Computed values

When Ti6Mn5Au intermetallic (Immm) is calculated with r²SCAN, the cohesive energy (E_coh) is 4.15 eV atom⁻¹, the electronic DOS g(E_F) is 0.90 per eV per atom, the unrenormalised electronic heat capacity coefficient is 25.4 mJ/(mol K²), the crystallographic density D_x is 6.99 g cm⁻³ and the formation energy per atom including spin-orbit coupling is -0.190 eV atom⁻¹.
We ran r²SCAN on Ce2CoGa9Ge2 (cerium cobalt gallium germanide) (P4/nmm) and found that its cohesive energy (E_coh) is 3.67 eV atom⁻¹, its electronic DOS g(E_F) is 0.53 per eV per atom, its unrenormalised electronic heat capacity coefficient is 17.4 mJ/(mol K²) and its crystallographic density D_x is 7.03 g cm⁻³.